DFT results

Crystal  Space group  Method  Remark  Result
Zr2BeB3  P6/mmm  DFT-r2SCAN  the crystal is unstable  −ΔE for reaction with Mg(s) 0.05 eV per Mg atom
Ti5Si4  Pnma, No. 62  DFT-r2SCAN  -  −ΔE for reaction with Mg(s) 0.00 eV per Mg atom; first-step mass gain due to Mg uptake 0.0 %
Sc6Co2Si  P-62m  DFT-r2SCAN  the crystal is unstable  −ΔE for reaction with Mg(s) 1.84 eV per Mg atom
Ba4PdN2Br  R-3m, No. 166  r²SCAN+rVV10  the crystal is unstable  −ΔE for reaction with Mg(s) 3.93 eV per Mg atom